crystal  theory  remark  result
rhombohedral Ba2NF(10-14) covered by β-ZrMo2O8(001)  r²SCAN+rVV10 with HSE06 band edges  -  hole barrier from ZrMo2O8 into Ba2NF -3.28 eV; electron barrier from Ba2NF into ZrMo2O8 -0.79 eV
cubic Dy2O3(110) covered by cubic AlP(110)  r²SCAN+rVV10 with HSE06 band edges  4f levels left out  hole barrier from AlP into Dy2O3 2.96 eV; electron barrier from Dy2O3 into AlP -0.27 eV
P63/mmc LaSeF(0001) on R-3m RbSmS2(0001)  r²SCAN+rVV10 with HSE06 band edges  4f levels left out  hole barrier from LaSeF into RbSmS2 0.84 eV; electron barrier from RbSmS2 into LaSeF 0.19 eV
Pnma NdGaO3(001) on R-3m Sr3V2O8(01-12)  r²SCAN+rVV10 with HSE06 band edges  4f levels left out  hole barrier from NdGaO3 into Sr3V2O8 0.531 eV; electron barrier from Sr3V2O8 into NdGaO3 0.974 eV